[r2SCAN] Fe₂La₂Ge₂N (C2/m, #12): 5d-projected local density of states at the Fermi level per eV per lanthanum atom = 0.49, 4f-projected local density of states at the Fermi level per eV per lanthanum atom = 0.054, 3d-projected local density of states at the Fermi level per eV per iron atom = 0.48, 4s-projected local density of states at the Fermi level per eV per germanium atom = 0.011, 4p-projected local density of states at the Fermi level per eV per germanium atom = 0.17, 2p-projected local density of states at the Fermi level per eV per nitrogen atom = 0.058
[r2SCAN] ScCo₄Ga₈ intermetallic (I4/mmm, #139): 3d-projected local density of states at the Fermi level per eV per scandium atom = 0.70, 3d-projected local density of states at the Fermi level per eV per cobalt atom = 1.15, 4s-projected local density of states at the Fermi level per eV per gallium atom = 0.027, 4p-projected local density of states at the Fermi level per eV per gallium atom = 0.23
[r2SCAN] TaNi4B2 (Cmmm): 5d-projected local density of states at the Fermi level per eV per tantalum atom = 0.80, 3d-projected local density of states at the Fermi level per eV per nickel atom = 0.87, 2p-projected local density of states at the Fermi level per eV per boron atom = 0.19
[r2SCAN] MgTiPt intermetallic (P3̄m1, #164): 3d-projected local density of states at the Fermi level per eV per titanium atom = 1.00, 5d-projected local density of states at the Fermi level per eV per platinum atom = 0.14
[r2SCAN] Sc2FeAl4Si2 (I4/mmm): 3d-projected local density of states at the Fermi level per eV per scandium atom = 0.65, 3d-projected local density of states at the Fermi level per eV per iron atom = 0.63, 3p-projected local density of states at the Fermi level per eV per aluminum atom = 0.24, 3p-projected local density of states at the Fermi level per eV per silicon atom = 0.16
[r2SCAN] Ti₂Ga₃ intermetallic (Fdd2, #43): 3d-projected local density of states at the Fermi level per eV per titanium atom = 0.98, 4s-projected local density of states at the Fermi level per eV per gallium atom = 0.012, 4p-projected local density of states at the Fermi level per eV per gallium atom = 0.12
[r2SCAN] RhAl₂ intermetallic (I4/mmm, #139): 4d-projected local density of states at the Fermi level per eV per rhodium atom = 0.44, 3p-projected local density of states at the Fermi level per eV per aluminum atom = 0.14
[r2SCAN] Sr2Si (P63/mmc): 4d-projected local density of states at the Fermi level per eV per strontium atom = 0.047, 3p-projected local density of states at the Fermi level per eV per silicon atom = 0.018
[r2SCAN] Hf₂AuAl₂ intermetallic (C2/m, #12): 5d-projected local density of states at the Fermi level per eV per hafnium atom = 0.62, 5d-projected local density of states at the Fermi level per eV per gold atom = 0.080, 3p-projected local density of states at the Fermi level per eV per aluminum atom = 0.16
[r2SCAN] iron cobalt aluminum silicide (Fe₄Co₈AlSi₃) (R3̄m, #166): 3d-projected local density of states at the Fermi level per eV per iron atom = 0.061, 3d-projected local density of states at the Fermi level per eV per cobalt atom = 0.11, 3p-projected local density of states at the Fermi level per eV per aluminum atom = 0.18, 3p-projected local density of states at the Fermi level per eV per silicon atom = 0.19
[r2SCAN] yttrium rhodium silicide (Y₂RhSi₂) (C2/m, #12): 4d-projected local density of states at the Fermi level per eV per yttrium atom = 0.49, 4d-projected local density of states at the Fermi level per eV per rhodium atom = 0.47, 3p-projected local density of states at the Fermi level per eV per silicon atom = 0.21
[r2SCAN+U+rVV10] sodium vanadium chloride (NaV₃Cl₈) (R3̄m, #166): 3d-projected local density of states at the Fermi level per eV per vanadium atom = 0.80, 3p-projected local density of states at the Fermi level per eV per chlorine atom = 0.060